DFT results

When InGaSe2 in P63mc is calculated with r²SCAN+rVV10, the K_0 is 29 GPa.
When Pd24RhCo7 in Pm-3m is calculated with r2SCAN meta-GGA, the K_0 is 181 GPa.
When K2CuC2O6 in Fdd2 is calculated with r2SCAN meta-GGA, the K_0 is 39 GPa.
We ran PET-OMAD-S (machine-learned potential) on Sn6CuLa2 in Amm2 and found that its K_0 is 60 GPa.